First-principles data

1. trigonal Ge2Te3 (P-31m), neutral V_Te, under tellurium-rich conditions: r2SCAN+rVV10 ΔEf without atomic relaxation 1.41 eV
2. Sr3ZnSb2O9 (P-3m1), holes: HSE06+SOC largest ratio of power factor to scattering time at 300 K 40 ×10¹⁰ W/(m K² s), largest ratio of power factor to scattering time at 600 K 64 ×10¹⁰ W/(m K² s), largest ratio of power factor to scattering time at 900 K 75 ×10¹⁰ W/(m K² s)
3. tetragonal potassium indium sulfide (KInS2) (I4/mcm): HSE06+D3 calculated energy gap 3.4 eV
4. LiAlB2O5 (C2/c): r²SCAN rms displacement u_rms of Li along [100] at T = 298 K 0.140 Å, root mean square displacement (RMSD) of Li along the crystallographic b axis at 298 K 0.145 Å, rms thermal displacement of Li atoms parallel to c at 298 K 0.115 Å, rms displacement u_rms of Al along [100] at T = 298 K 0.094 Å, root mean square displacement (RMSD) of Al along the crystallographic b axis at 298 K 0.093 Å, rms thermal displacement of Al atoms parallel to c at 298 K 0.083 Å